First-principles data

| formula | symmetry | system | functional | remark | result |
|---|---|---|---|---|---|
| monoclinic NaY(PO4)F | C2/m, #12 | Cr_Y center | r2SCAN with HSE06 band edges | further charges may be stable | (2-/3-) triple acceptor level above the valence band 6.85 eV; (2-/3-) triple acceptor level below the conduction band 0.67 eV |
| tetragonal Hf2Zn | I4/mmm, #139 | - | r2SCAN with the coupling to phonons | - | electronic specific heat coefficient γ calculated with r2SCAN 6.87 mJ/(mol K²) |
| tetragonal SrAlGeF | P4/nmm, #129 | free holes | HSE06 + SOC | - | thermoelectric power at 900 K and a carrier density of 1e+18 cm⁻³ 51 uV/K; thermoelectric power at 900 K and a carrier density of 1e+19 cm⁻³ 54 uV/K; thermoelectric power at 900 K and a carrier density of 1e+20 cm⁻³ 77 uV/K; thermoelectric power at 900 K and a carrier density of 1e+21 cm⁻³ 83 uV/K |
| MgInAlSe4 | I-4 | at 600 K | r2SCAN+rVV10 | - | lattice thermal conductivity along the a axis 2.2 W m-1 K-1; κL along b 2.2 W m-1 K-1; phonon thermal conductivity parallel to c 3.3 W m-1 K-1 |
| rhombohedral Sr4Ag2In | R-3m, #166 | - | r2SCAN | - | interband imaginary permittivity ε″ at 0.5 eV 40; interband imaginary permittivity ε″ at 0.75 eV 40; interband imaginary permittivity ε″ at 1 eV 46; interband imaginary permittivity ε″ at 1.25 eV 28; interband imaginary permittivity ε″ at 1.5 eV 16; interband imaginary permittivity ε″ at 2 eV 6.0 |
| monoclinic PdSb4 | P2_1/c, #14 | - | r2SCAN+rVV10 | - | electric field gradient (EFG) Vzz at palladium nuclei -2.29 ×10²¹ V/m²; EFG asymmetry parameter η at the Pd site 0.33; Pd NQCC (absolute value) 36.5 MHz; maximum palladium nuclear quadrupole resonance (NQR) frequency 10.7 MHz |
| InAlTe2I2 | Pc | - | HSE06 | - | computed minimum vertical gap between the valence and conduction bands 2.11 eV; computed band-gap energy (incl. SOC) 1.76 eV |
| tetragonal ScFeCoP2 | I-4m2, #119 | - | r2SCAN | - | average volume per atom 12.5 Å^3/atom |
| monoclinic Ba2SrGe2 | C2/c, #15 | - | r2SCAN | - | resistivity × MFP, worst axis 969 ×10⁻¹⁶ Ω m² |
| rhombohedral SbGaS3 | R3m, #160 | - | PET-OMAD-S+D3(BJ) (machine-learned potential) | - | lowest optical phonon frequency at Γ (imaginary shown as negative) 58.93 cm^-1 |
| film of Co(0001) on corundum-type Ga2O3(01−12) | - | - | r2SCAN+rVV10 | this method failed a lab check: a work of adhesion's change between two substrates | work of separation W_sep 1.83 J m-2; work of adhesion (lesser of the work of separation and twice the metal surface energy) 1.83 J m-2; equilibrium wetting angle θeq 106 deg |
| rhombohedral TlInAl2Cl8 | R-3, #148 | - | r2SCAN+rVV10 | - | first-neighbor distance r(Al–Cl) 2.14 Å; first-neighbor distance r(In–Cl) 3.24 Å; first-neighbor distance r(Tl–Cl) 3.34 Å |